Q: What does r2SCAN+rVV10 give for GaC$_4$N$_2$H$_4$Cl$_3$ (C2/c, No. 15)?
A: The magnitude of C$_Q$(N) is 3.42 MHz and the highest-frequency N NQR line is 2.94 MHz.

Q: What does r2SCAN+rVV10 give for C$_7$H$_5$BiMoO$_2$ (C2/c, No. 15)?
A: The magnitude of C$_Q$(Bi) is 565 MHz and the highest-frequency Bi NQR line is 87.9 MHz.

Q: What does r²SCAN give for BaHgZnF6 (P312)?
A: The magnitude of C$_Q$(Zn) is 0.574 MHz, the highest-frequency Zn NQR line is 0.172 MHz, the V$_{zz}$(F) is -5.90 ×10²¹ V/m² and the η of the EFG at F is 0.50.

Task: estimate the r²SCAN result for Ba2MgIr4Ge4 (Cmcm).
Answer: magnitude of C$_Q$(Mg) 14.5 MHz and highest-frequency Mg NQR line 4.21 MHz

Task: estimate the r2SCAN+rVV10 result for CsTi3Bi5 (P6/mmm).
Answer: magnitude of C$_Q$(Ti) 36.0 MHz and highest-frequency Ti NQR line 7.63 MHz

Task: estimate the r²SCAN result for RuIrGa$_2$ (P4/mmm, No. 123).
Answer: magnitude of C$_Q$(Ga) 4.17 MHz and highest-frequency Ga NQR line 2.36 MHz

Q: What does r²SCAN give for RbNaOsF$_6$ (P312, No. 149)?
A: The magnitude of C$_Q$(Na) is 2.09 MHz, the highest-frequency Na NQR line is 1.04 MHz, the V$_{zz}$(F) is 13.8 ×10²¹ V/m² and the η of the EFG at F is 0.42.

Task: estimate the r²SCAN result for BaNi$_4$Ga$_2$ (P4$_2$/mnm, No. 136).
Answer: magnitude of C$_Q$(Ni) 1.76 MHz, highest-frequency Ni NQR line 0.983 MHz, V$_{zz}$(Ga) 11.1 ×10²¹ V/m², η of the EFG at Ga 0.12, magnitude of C$_Q$(Ga) 45.8 MHz and highest-frequency Ga NQR line 23.0 MHz

Q: What does r2SCAN+rVV10 give for FrAgO (I4/mmm, No. 139)?
A: The magnitude of C$_Q$(O) is 5.47 MHz and the highest-frequency O NQR line is 1.63 MHz.

Q: What does r2SCAN+rVV10 give for CsRbY2S4 (P-6m2)?
A: The magnitude of C$_Q$(Rb) is 23.3 MHz, the highest-frequency Rb NQR line is 11.7 MHz, the V$_{zz}$(Y) is 2.24 ×10²¹ V/m² and the η of the EFG at Y is 0.00.

Q: What does r2SCAN+rVV10 give for BaInBi$_3$ (Pmn2$_1$, No. 31)?
A: The magnitude of C$_Q$(In) is 80.6 MHz and the highest-frequency In NQR line is 13.2 MHz.

Q: What does r²SCAN give for Sr$_2$Pd$_6$Sb (C2/m, No. 12)?
A: The magnitude of C$_Q$(Sb) is 105 MHz and the highest-frequency Sb NQR line is 29.3 MHz.

Task: estimate the r²SCAN result for Sc$_3$NS$_2$ (P$\bar{3}$m1, No. 164).
Answer: magnitude of C$_Q$(S) 3.29 MHz and highest-frequency S NQR line 1.65 MHz

Q: What does r²SCAN give for ZrPd$_7$Ge$_2$ (I4/mmm, No. 139)?
A: The magnitude of C$_Q$(Ge) is 2.01 MHz and the highest-frequency Ge NQR line is 0.336 MHz.

Task: estimate the r²SCAN result for Ba2Cu6GaSi (R-3m).
Answer: magnitude of C$_Q$(Cu) 18.1 MHz, highest-frequency Cu NQR line 9.57 MHz, V$_{zz}$(Ga) -1.63 ×10²¹ V/m², η of the EFG at Ga 0.00, magnitude of C$_Q$(Ga) 6.76 MHz and highest-frequency Ga NQR line 3.38 MHz

Task: estimate the r2SCAN+rVV10 result for Cs$_3$AuS$_2$ (R$\bar{3}$c, No. 167).
Answer: magnitude of C$_Q$(S) 17.3 MHz and highest-frequency S NQR line 8.65 MHz

Task: estimate the r²SCAN result for K$_2$LiInP$_2$ (Cmce, No. 64).
Answer: magnitude of C$_Q$(In) 22.5 MHz and highest-frequency In NQR line 3.46 MHz

Q: What does r²SCAN give for Ba$_2$CrO$_5$ (I4mm, No. 107)?
A: The magnitude of C$_Q$(Cr) is 21.8 MHz and the highest-frequency Cr NQR line is 10.9 MHz.

Q: What does r2SCAN+U give for SrCo$_2$SbF$_8$ (P$\bar{1}$, No. 2)?
A: The magnitude of C$_Q$(Co) is 38.4 MHz, the highest-frequency Co NQR line is 7.53 MHz, the V$_{zz}$(Sb) is 4.53 ×10²¹ V/m², the η of the EFG at Sb is 0.92, the magnitude of C$_Q$(Sb) is 59.5 MHz and the highest-frequency Sb NQR line is 15.9 MHz.

Q: What does r2SCAN+U give for AgFeMo2O8 (C2/c)?
A: The magnitude of C$_Q$(Mo) is 2.42 MHz and the highest-frequency Mo NQR line is 0.712 MHz.

Task: estimate the r²SCAN result for TaPt2Cu2 (C2/m).
Answer: magnitude of C$_Q$(Cu) 12.9 MHz and highest-frequency Cu NQR line 7.06 MHz

Task: estimate the r2SCAN+rVV10 result for ordered Mg$_{0.5}$Zn$_{0.5}$Te (Pmn2$_1$, No. 31).
Answer: magnitude of C$_Q$(Zn) 1.41 MHz and highest-frequency Zn NQR line 0.408 MHz

Q: What does r2SCAN+rVV10 give for NaAsF$_4$ (P2$_1$/c, No. 14)?
A: The magnitude of C$_Q$(As) is 170 MHz and the highest-frequency As NQR line is 86.3 MHz.

Task: estimate the r²SCAN result for LaTaSn (P4/nmm, No. 129).
Answer: magnitude of C$_Q$(Ta) 514 MHz, highest-frequency Ta NQR line 110 MHz, V$_{zz}$(Sn) -0.83 ×10²¹ V/m² and η of the EFG at Sn 0.00